monoclinic BaCoGa₂ (P2₁/m, no. 11) / DFT-PBEsol / conventional cell volume (Z = 2) 166.6 Å³
tetragonal Ga₄NPAs₂ (P4̄m2, no. 115) / GFN1-xTB (tight binding) / conventional cell volume 163.0 Å³ / number of atoms in the cell 8
trigonal Ag₃GaAl₆ (P3̄m1, no. 164) / DFT-r2SCAN / conventional cell volume (Z = 1) 164.7 Å³
tetragonal Li₂CdGeSe₄ (I4̄2m, no. 121) / PET-OMat-S (machine-learned potential) / conventional cell volume 364.5 Å³ / number of atoms in the cell 16
rock-salt PbSe (Fm-3m) / PET-OMAD-S (machine-learned potential) / conventional cell volume (Z = 4) 227.5 Å³ / volume per atom 28.43 Å³
orthorhombic Rb₂Pt₃S₄ (Fmmm, no. 69) / DFT-r2SCAN / conventional cell volume (Z = 4) 914.4 Å³
trigonal LiLuSTe (P3m1, no. 156) / rSCAN / conventional cell volume 102.3 Å³ / number of atoms in the cell 4
SrCoMnN2 (Pmmn) / DFT-r2SCAN / conventional cell volume (80 atoms) 1039 Å³
monoclinic Ba₂Cu₂Cr₂Te₅S (Pm, no. 6) / DFT-r2SCAN / conventional cell volume (12 atoms) 329.7 Å³
B20 CoSi / AM05 / conventional cell volume (8 atoms) 84.23 Å³
trigonal NbC (P3m1, no. 156) / MACE-MPA-0 (machine-learned potential) (remark: doubtful: it relaxed to a cell whose proportions differ from the given one's by over 8%) / conventional cell volume 128.6 Å³ / number of formula units Z 5 / volume per atom 12.86 Å³
1T-HfS₂ / DFT (LDA) / conventional cell volume (Z = 1) 62.56 Å³
hexagonal ScTaBO (P6̄m2, no. 187) / DFT-PBEsol / conventional cell volume (Z = 2) 95.44 Å³
hexagonal MgYPd (P6̄2m, no. 189) / DFT-PBEsol / conventional cell volume (Z = 3) 189.2 Å³
orthorhombic BaSnHf₂O₆ (Pmm2, no. 25) / DFT-PBEsol / conventional cell volume (10 atoms) 141.9 Å³ / volume per atom 14.19 Å³
CdZnSi2As4 (I-4) / DFT (LDA) / conventional cell volume (16 atoms) 351.3 Å³
rhombohedral PdCrO₂ (R3̄m, no. 166) / LAK / conventional cell volume (hexagonal axes) 141.5 Å³ / number of formula units Z 3 / volume per atom 11.79 Å³
tetragonal Fe₂Si₅ (P4/mmm, no. 123) / MACE-MPA-0 (machine-learned potential) / conventional cell volume 185.9 Å³ / number of atoms in the cell 14 / volume per atom 13.28 Å³
tetragonal Ti₄CoPt (P4/mmm, no. 123) / DFT-PBEsol / conventional cell volume (Z = 1) 87.80 Å³ / volume per atom 14.63 Å³
tetragonal TiHfO₄ (I4₁/a, no. 88) / SevenNet-0 (machine-learned potential) / conventional cell volume (24 atoms) 257.7 Å³
tetragonal MoNi₂Al (P4/mmm, no. 123) / DFT-HSE06 / conventional cell volume (4 atoms) 48.62 Å³
orthorhombic AgInTeS (I2₁2₁2₁, no. 24) / r2SCAN+rVV10 / conventional cell volume (16 atoms) 454.2 Å³ / volume per atom 28.39 Å³
monoclinic ZnCd₃S₃Se (Cm, no. 8) / PET-OMAD-S (machine-learned potential) / conventional cell volume 385.2 Å³ / number of atoms in the cell 16
cubic AgBC₄N₄ (P4̄3m, no. 215) / MS0 / conventional cell volume 189.1 Å³ / number of formula units Z 1
L12 NiPt3 (Pm-3m) / DFT-PBEsol / conventional cell volume 55.92 Å³ / number of formula units Z 1
CsVO3 (Pbcm) / DFT-r2SCAN / conventional cell volume 391.8 Å³ / number of atoms in the cell 20
orthorhombic TaNbCo (Fmmm, no. 69) / DFT-r2SCAN / conventional cell volume (Z = 8) 368.4 Å³
C49 TiSi2 (Cmcm) / DFT-r2SCAN / conventional cell volume 170.3 Å³ / number of atoms in the cell 12 / volume per atom 14.19 Å³
tetragonal CaPdHg₅ (P4/mmm, no. 123) / DFT-r2SCAN / conventional cell volume (Z = 1) 167.0 Å³ / volume per atom 23.86 Å³
LiZrPdAl (F-43m) / DFT-r2SCAN / conventional cell volume 254.7 Å³ / number of atoms in the cell 16
tetragonal Y₂Sc₃S₂ (I4/mmm, no. 139) / DFT-r2SCAN / conventional cell volume (Z = 2) 329.0 Å³
tetragonal InBN₂ (P4̄m2, no. 115) / PET-OMat-S (machine-learned potential) / conventional cell volume 40.81 Å³ / number of atoms in the cell 4